DFT results

Lu4Be3O9 (Pnn2, #34) by r²SCAN0 → net moment 0.00 μB per atom
CoPt3 (Pmmm), (110) surface, 4.4 Å film by hybrid DFT (HSE06) → net moment 0.88 μB per atom
LiCuUTe3 (P21/m) by r²SCAN+rVV10 → net moment 0.00 μB per atom
Sc4Ni2PtAu (R-3m) by DFT (r2SCAN) → net moment 0.00 μB per atom
K4Ac3PuO8 (R-3m, #166) by DFT (r2SCAN) → net moment 0.31 μB per atom
ScCr2Co (Pmma, #51) by DFT (r2SCAN) → net moment 0.06 μB per atom
HfZr5C5 (Cm, #8) by DFT (r2SCAN) → net moment 0.00 μB per atom
RuPdPt6 (P4/mmm, #123) by DFT (r2SCAN) → net moment 0.00 μB per atom
NpS (neptunium monosulfide) (Pm-3m, #221) by DFT (r2SCAN) → net moment 2.47 μB per atom
Be5O2N2 (P63/mmc, #194) by DFT (r2SCAN) → net moment 0.00 μB per atom
HfTiAg4 (P4/mmm, #123) by DFT (r2SCAN) → net moment 0.07 μB per atom
TlCoFe2Br8 (P1, #1) by r²SCAN+U+rVV10 → net moment 0.50 μB per atom
Ca2AgWO6 (P21/c, #14) by DFT (r2SCAN) → net moment 0.00 μB per atom
MnIr2Zn (Fm-3m, #225) by DFT-LDA (remark: not the ground state) → net moment 0.77 μB per atom
MnGeTe3 (R-3, #148), 2D slab, 2-layer by rVV10 (remark: doubtful: this method may have relaxed the cell to another structure than the given one) → net moment 0.60 μB per atom
Cs2ReO2Cl4 (I4/mmm) by r²SCAN+rVV10 → net moment 0.00 μB per atom